DFT results

crystal, functional, interfacial spacing d [Å]
Ti(0001)/AlF₃(011̄2) (rhombohedral trifluoride structure), r2SCAN+rVV10, 1.33
Ta(110)/BAs(110) (zinc blende structure), r2SCAN+rVV10, 1.47
Pt(001)/CaO(110) (rock salt structure), r2SCAN+rVV10, 2.23
Cu₃Au(111)/ZnO(101̄0) (wurtzite structure), r2SCAN+rVV10, 2.11
Ti(0001)/Hf-terminated SrHfO₃(101) (orthorhombic perovskite structure), r2SCAN+rVV10, 1.32
Ni(001) on Sb2O3(100) (valentinite structure), r2SCAN+rVV10, 1.98
TiN(001)/SiO₂(0001) (quartz structure), r2SCAN+rVV10, 2.95
Cu(001)/In₂O₃(0001) (corundum structure), r2SCAN+rVV10, 1.37